Simulation summary

Formula, Symmetry, Method, Total magnetic moment per atom [μB/atom]
yttrium mercury telluride (Y2HgTe), Cmcm, r2SCAN, 0.0
ZnGa3ON3, P1, r2SCAN, 0.0
calcium silver neptunium sulfide (CaAg2NpS4), I-4m2, r2SCAN, 0.4
Eu-Ag-Ga compound Eu2AgGa7, P-4m2, r2SCAN, 0.0
scandium chromium indium carbide (Sc4Cr2In3C3), C2/c, r2SCAN, 0.0
Ti-Co-Pd compound Ti5Co2Pd13, P4/m, r2SCAN, 0.1
zinc-blende BeS, -, HSE06+D3, 0.0
platinum telluride (Pt2Te3), P-3m1, r2SCAN+rVV10, 0.0
marcasite FeTe2, Pnnm, r2SCAN, 0.0
Ce3Ru2In3, C2/m, r2SCAN, 0.2
Ba2CeTcO6, Fm-3m, r2SCAN, 0.0
chromium ruthenium boride (CrRu3B8), P-6m2, PBEsol, 0.0
niobium iron palladium antimonide (Nb8Fe2PdSb4), I-42m, r2SCAN, 0.0
Th2N2Te, I4/mmm, r2SCANh, 0.0
rubidium cobalt oxide (Rb3CoO2), Pnma, r2SCAN, 0.0
potassium barium uranium oxide (KBaUO4), I4mm, r2SCAN+U, 0.0